We ran DFT (PBEsol) on W3Te4 (space group P63/m) (ε = +3% along [1-100], all other strain components zero) and found that its minimum optical phonon frequency ω_min at the Γ point (imaginary modes negative) is 44.37 cm-1. When cubic WO3 ((111) in-plane biaxial strain of +3.6%) is calculated with SevenNet-l3i5 (machine-learned potential), the minimum optical phonon frequency ω_min at the Γ point (imaginary modes negative) is -179.2 cm-1. When LaNiPdAs2 (space group I-4m2) ((110) in-plane biaxial strain of +1%) is calculated with MACE-MPA-0 (machine-learned potential), the minimum optical phonon frequency ω_min at the Γ point (imaginary modes negative) is -37.85 cm-1. When Mg4RhAg (space group P4/mmm) is calculated with HSE06 hybrid DFT, the minimum optical phonon frequency ω_min at the Γ point (imaginary modes negative) is 63.17 cm-1. We ran SevenNet-0 (machine-learned potential) on Nb2AlC (space group R3m) and found that its minimum optical phonon frequency ω_min at the Γ point (imaginary modes negative) is 133.7 cm-1. When Mo2Al (space group I4/mcm) is calculated with PET-MAD-S 1.6 (machine-learned potential), the minimum optical phonon frequency ω_min at the Γ point (imaginary modes negative) is 115.4 cm-1. We ran DFT (PBEsol) on CsRbHOI (space group Cm) and found that its minimum optical phonon frequency ω_min at the Γ point (imaginary modes negative) is 25.25 cm-1, its average electronic part of the relative permittivity is 2.827 and its n_avg (long-wavelength limit, mean over directions) is 1.681. We ran GFN1-xTB (tight binding) on GeSi11 (space group P31m) and found that its minimum optical phonon frequency ω_min at the Γ point (imaginary modes negative) is 83.99 cm-1.